Computed values

* C9H17NO2 (P-1): r2SCAN+rVV10 electron effective mass m* 12.00 m0
* KMgRhF6 (Imma): DFT (r2SCAN) electron effective mass m* 3.30 m0
* LaGaSe2 (Pmn2_1): hybrid DFT (HSE06) electron effective mass m* 0.77 m0
* Sr2CrCl6 (P2_1/c): r2SCAN+U+rVV10 electron effective mass m* 25.00 m0
* CaNbNO2 (I4cm): DFT (r2SCAN) (remark: doubtful) electron effective mass m* 0.63 m0
* CdGa2Cl4 (Pbam): r2SCAN+rVV10 electron effective mass m* 0.67 m0
* KCa2Cd2Sb3 (Pnma): r2SCAN+rVV10 electron effective mass m* 0.26 m0
* CaAl2Te4 (Cccm): TASK electron effective mass m* 0.35 m0
* K2TlMoF6 (P21/c): r2SCAN+U electron effective mass m* 1.10 m0
* Sr2SiO4 (Fddd): DFT (r2SCAN) electron effective mass m* 0.44 m0
* SrYAgS3 (Cmcm): DFT (r2SCAN) electron effective mass m* 0.78 m0
* Cs2ZnFe(CN)6 (Fm-3m): DFT (r2SCAN) electron effective mass m* 3.50 m0